Calculated properties

| crystal | space group | functional | refractive index at 589 nm (along a) | refractive index at 589 nm (along b) | refractive index at 589 nm (along c) |
|---|---|---|---|---|---|
| Mg2ZnO3 | #36 | r²SCAN shifted to the HSE06 gap | 1.74 | 1.74 | 1.76 |